Simulation summary

crystal  symmetry  system  theory  result
Pb5ZnS3Te3  P3m1  -  HSE06  calculated smallest direct gap 1.357 eV; median energy of the optical transitions 3.111 eV
Al$_{2}$GaP$_{2}$Sb  I-4m2, no. 119  +2% biaxial strain in the (001) plane  DD-r2SCANH  calculated smallest direct gap 1.729 eV
P$_{2}$OS$_{2}$  C2/m, no. 12  -  DD-PBE0  calculated smallest direct gap 1.895 eV
InZn$_{3}$ScO$_{6}$  R3m, no. 160  at 4 GPa  HSE12s+SOC  calculated smallest direct gap 3.536 eV